Q: What does DFT (r2SCAN) give for PbSeTeZn [P3m1]?
A: The volume of the conventional unit cell is 131.1 Å³ and the number of formula units Z is 1.